NaLiS in No. 129 by the study of doping limits (r²SCAN, against HSE06's band edges) → p-type doping limit above the valence-band top -0.07 eV, n-type doping limit below the conduction-band bottom 0.41 eV